Within r²SCAN, ordered Si0.5Ge0.5O2 in Pnc2, #30 (remark: without LO-TO splitting) is found to have a highest optical phonon frequency at Γ of 878 cm^-1.